First-principles data

1. La₂Ga₃Si₂ (C2/m, monoclinic): r2SCAN mean Bader charge (La) 1.33 e, mean Bader charge (Ga) -0.30 e, mean Bader charge (Si) -0.87 e
2. La₅In₄Ga (P4/mmm, tetragonal): r2SCAN mean Bader charge (La) 1.19 e, mean Bader charge (In) -1.17 e, mean Bader charge (Ga) -1.27 e
3. Cu₂MnCr₃Se₈ (R3̄m, rhombohedral): r2SCAN mean Bader charge (Cu) 0.50 e, mean Bader charge (Mn) 1.17 e, mean Bader charge (Cr) 1.25 e, mean Bader charge (Se) -0.74 e
4. Cs2FeBr4 (P-1): r2SCAN+U+rVV10 mean Bader charge (Cs) 0.85 e, mean Bader charge (Fe) 1.17 e, mean Bader charge (Br) -0.72 e
5. RuTa₃S₆ (P6₃22, hexagonal): r2SCAN mean Bader charge (Ru) 0.65 e, mean Bader charge (Ta) 1.68 e, mean Bader charge (S) -0.95 e
6. Nb12IrAu3 (Pmmm): r2SCAN mean Bader charge (Nb) 0.63 e, mean Bader charge (Ir) -2.18 e, mean Bader charge (Au) -1.81 e
7. Au₄InP₁₀ (R3m, rhombohedral): r2SCAN mean Bader charge (Au) -0.19 e, mean Bader charge (In) 0.95 e, mean Bader charge (P) -0.02 e
8. LaRe₂Si₂ (Imma, orthorhombic): r2SCAN mean Bader charge (La) 1.49 e, mean Bader charge (Re) -0.20 e, mean Bader charge (Si) -0.55 e